the interface between a-Ta$_{2}$O$_{5}$ and ML MoS$_{2}$ was studied in r2SCAN with hybrid band edges (remark: a learned potential made the glass; this method failed its lab check), where its electron injection barrier equals 1.16 eV and its hole injection barrier equals 2.431 eV.